crystal; symmetry; functional; result
AgCu2Al4; I4mm; EAM (force field); "cell volume 216.4 Å³; number of formula units Z 2"
WC-type vanadium monocarbide; -; LDA; cell volume (2 atoms) 17.63 Å³
Rb2NaZnF6; Fm-3m; r2SCAN; "cell volume (Z = 4) 595.5 Å³; volume per atom 14.89 Å³"
GaB4AsSb4; Cm; r2SCAN; "cell volume 380.1 Å³; number of atoms in the cell 20"
NbMoCN; R3m; r2SCAN; "cell volume (hexagonal axes) 129.8 Å³; number of formula units Z 3; volume per atom 10.82 Å³"
Mg2CdZn3O6; P3m1; MACE-MPA-0 (machine-learned potential); "cell volume (12 atoms) 126.4 Å³; volume per atom 10.53 Å³"
V2CoIrSi2; P-4m2; PET-MAD-S 1.6 (machine-learned potential); "cell volume 172.6 Å³; number of formula units Z 2; volume per atom 14.38 Å³"
BeSiP2; I-42d; r2SCAN; "cell volume 266.7 Å³; number of formula units Z 4"
BeGaAsTe; P2221; r2SCAN+rVV10; "cell volume (Z = 8) 720.0 Å³; volume per atom 22.50 Å³"
Fe4Mn8In3Ga; Pm-3m; PBEsol; "cell volume 212.9 Å³; number of formula units Z 1"
Ba3Pb5S8; Pmm2; r2SCAN+rVV10; "cell volume 460.5 Å³; number of formula units Z 1; volume per atom 28.78 Å³"
CuCo5Te8; F-43m; PBEsol; cell volume (56 atoms) 1144 Å³